Computed values

- K4NaNp3O12 (space group Im-3m): DFT-r2SCAN E above hull 0.0 meV per atom, cohesive energy of the solid 5.30 eV/atom, density 5.74 g/cm³, ΔE_f with SOC -2.759 eV/atom
- C10H20CuN2O4 (space group P1): r²SCAN+rVV10 E above hull 96 meV per atom, cohesive energy of the solid 4.41 eV/atom, density 1.72 g/cm³